DFT results

At the r2SCAN meta-GGA level, Co7 W1 (P-6m2, hexagonal) shows a rigidity modulus of 95 GPa.
According to r2SCAN meta-GGA, Ir1 O4 Ti1 (Cmmm, orthorhombic) has a rigidity modulus of 105 GPa and a Young's modulus of elasticity of 279 GPa.
At the r2SCAN meta-GGA level, CaYPtSi3 (Imm2) shows a rigidity modulus of 44.8 GPa, a Young's modulus of elasticity of 117 GPa, a Poisson ratio of 0.30, a D_calc of 5.74 g/cm3, a bulk modulus (K) of 94.8 GPa and a universal anisotropy index A^U of 0.99.
According to r2SCAN meta-GGA, Cu1 Mg1 O8 Se2 (P2_1/c, monoclinic) has a rigidity modulus of 37.4 GPa, a Young's modulus of elasticity of 92.7 GPa, a Poisson ratio of 0.24, a D_calc of 4.11 g/cm3, a bulk modulus (K) of 51.8 GPa and a universal anisotropy index A^U of 0.83.
According to r2SCAN meta-GGA, Ba2 Ga6 Pd1 Rh1 (R-3m, rhombohedral) has a rigidity modulus of 38.2 GPa, a Young's modulus of elasticity of 97.8 GPa, a Poisson ratio of 0.28, a D_calc of 6.73 g/cm3, a bulk modulus (K) of 73.7 GPa and a universal anisotropy index A^U of 0.94.
At the r2SCAN meta-GGA level, Ba1 Ca1 Sr6 (C2/m, monoclinic) shows a rigidity modulus of 4.9 GPa, a Young's modulus of elasticity of 12.9 GPa, a Poisson ratio of 0.31, a D_calc of 2.61 g/cm3, a bulk modulus (K) of 11.5 GPa and a universal anisotropy index A^U of 4.8.
At the DFT (PBEsol) level, La2 Sb2 Y1 (P4/mbm, tetragonal) shows a rigidity modulus of 34 GPa and a Young's modulus of elasticity of 87 GPa.
At the r2SCAN+rVV10 level, Cu2VSe4 (P-42m) shows a rigidity modulus of 12.1 GPa, a Young's modulus of elasticity of 31.6 GPa, a Poisson ratio of 0.31, a D_calc of 5.09 g/cm3, a bulk modulus (K) of 24.1 GPa and a universal anisotropy index A^U of 3.3.
According to r2SCAN meta-GGA, Gd2 O11 Te4 (C2/c, monoclinic) has a rigidity modulus of 39.0 GPa, a Young's modulus of elasticity of 95.9 GPa, a Poisson ratio of 0.23, a D_calc of 6.56 g/cm3, a bulk modulus (K) of 53.3 GPa and a universal anisotropy index A^U of 1.1.
At the r2SCAN meta-GGA level, Mn1 Pd5 Pt6 (Immm, orthorhombic) shows a rigidity modulus of 65.7 GPa, a Young's modulus of elasticity of 179 GPa, a Poisson ratio of 0.36, a D_calc of 16.2 g/cm3, a bulk modulus (K) of 217 GPa and a universal anisotropy index A^U of 0.70.
At the r2SCAN meta-GGA level, Cu3 Ir1 (Pnma, orthorhombic) shows a rigidity modulus of 70 GPa and a Young's modulus of elasticity of 188 GPa.
At the r2SCAN meta-GGA level, monoclinic Cr3Se4 shows a rigidity modulus of 36.3 GPa, a Young's modulus of elasticity of 92.8 GPa, a Poisson ratio of 0.28, a D_calc of 5.59 g/cm3, a bulk modulus (K) of 69.6 GPa and a universal anisotropy index A^U of 0.22. In the lab, Cr3Se4 (C2/m) shows a density of 5.818 g/cm³ (monoclinic, NiAs-related, X-ray density, X-ray diffraction).